Calculated properties

Pb4GeSe3Te2 in R3m, cell parameters taken from Pb4SnSe3Te2 by DFT-r2SCAN → wavenumber of the lowest-lying optical phonon at the Brillouin zone centre (negative if imaginary) -84.92 1/cm
SrBiVO5 (strontium bismuth vanadium oxide) in P-1 by DFT-PBEsol → average volume per atom 15.7 Å³/atom
FeAu2ScO6 (iron gold scandium oxide) in C2/c by DFT-HSE06 → largest unsigned sphere-projected magnetic moment among iron sites 3.96 μB, largest unsigned sphere-projected magnetic moment among oxygen sites 0.11 μB
YNa2SbTe4 in P2/m by r2SCAN+rVV10 → formation energy -1.05 eV per atom